WPd<sub>4</sub> (R-3m, no. 166) | EAM (force field) | cell volume V (hexagonal axes, 15 atoms) 232.5 Å³ | volume per atom 15.50 Å³
Sn<sub>3</sub>Ge<sub>8</sub>Pb (P3m1, no. 156) | HISS | conventional cell volume (12 atoms) 319.8 Å³